Compound; Symmetry; Functional; Result
zinc-blende AlAs; F-43m; DFT (r2SCAN); "band gap's slope at 300 K (by thermal expansion) 0.02 meV/K; band gap's zero point shift (by thermal expansion) 7 meV; band gap's shift at 300 K (by thermal expansion) 8 meV"
arsenopyrite-type rhodium diphosphide; -; DFT (r2SCAN); "band gap's slope at 300 K -0.32 meV/K; band gap's zero point shift -75 meV; band gap's shift at 300 K -133 meV; band gap's change from 0 to 300 K -58 meV; mean electronic permittivity 19.20"